Calculated properties

With HSE06, we obtain for MgCu₂In (P4/mmm, no. 123) a B_0 of 79 GPa.

Calculations on Bi6CoO8(SO4)2 (C2) with r2SCAN+U yield a B_0 of 52 GPa.

With r2SCAN, we obtain for Sr₄ZnAl (P4/mmm, no. 123) a B_0 of 19 GPa.

Calculations on BeZnGe₂As₄ (I-4, no. 82) with r2SCAN yield a B_0 of 73 GPa.

With r2SCAN, we obtain for La₃Pd₇Ag₂ (R-3m, no. 166) a B_0 of 115 GPa.

Calculations on Bi2SbSe4 (C2/m) with r2SCAN+rVV10 yield a B_0 of 41 GPa.

Calculations on Ta₃NbW₅ (Imm2, no. 44) with PET-OMat-S (machine-learned potential) yield a B_0 of 238 GPa.

With r2SCAN, we obtain for MnPtCoAl (F-43m) a B_0 of 186 GPa.

With r2SCAN, we obtain for GaB₂NAs₂ (P3m1, no. 156) a B_0 of 146 GPa.

With PET-OMAD-S (machine-learned potential), we obtain for Ti3Ta6Mo2W (Immm) a B_0 of 166 GPa.

Calculations on MgPt₃ (Pm-3m, no. 221) with PBEsol yield a B_0 of 212 GPa.

Calculations on CaIrCuGe₂ (I-4m2, no. 119) with r2SCAN yield a B_0 of 105 GPa.

With r2SCAN, we obtain for MnAlSi (C2/c, no. 15) a B_0 of 192 GPa.

Calculations on germanium(IV) oxide (GeO₂) (Fddd, no. 70) with PBEsol yield a B_0 of 182 GPa. Measurements on GeO2 (amorphous) find a bulk modulus of 23.9 GPa.

With r2SCAN, we obtain for Al₄TiO₈ (C2/m, no. 12) a B_0 of 186 GPa.

Calculations on BaCu₂S₃ (Immm, no. 71) with r2SCAN yield a B_0 of 70 GPa.